First-principles data

Formula & Symmetry & Theory & Remark & Result \\
\hline
cubic HfO$_2$ & Fm$\bar{3}$m & PBE & - & unit cell volume 132.1 Å³; number of atoms in the cell 12 \\
Ba$_3$NiC$_6$ & P6$_3$/m & r2SCAN & - & unit cell volume 460.0 Å³; number of atoms in the cell 20 \\
ordered MoS$_{0.5}$Se$_{1.5}$ & P3m1 & GFN1-xTB (tight binding) & doubtful: it relaxed to a cell whose proportions differ from the given one's by over 8% & unit cell volume (6 atoms) 117.6 Å³ \\
Sc$_3$Mn$_3$Al$_7$Si$_5$ & P6$_3$/mmc & r2SCAN & - & unit cell volume 528.5 Å³; number of formula units Z 2 \\
Pd$_4$V$_2$O$_9$ & P$\bar{3}$c1 & r²SCAN+U & - & unit cell volume 334.8 Å³; number of formula units Z 2 \\
LiLa$_3$Y$_3$Al$_3$Se$_{14}$ & P1 & r²SCAN+rVV10 & - & unit cell volume 584.4 Å³; number of formula units Z 1 \\
TiRuCN & P$\bar{3}$m1 & r²SCAN-L & - & unit cell volume 81.56 Å³; number of formula units Z 2 \\
Os$_2$N & P6$_3$/mmc & PET-OMat-S (machine-learned potential) & - & unit cell volume (Z = 2) 69.34 Å³ \\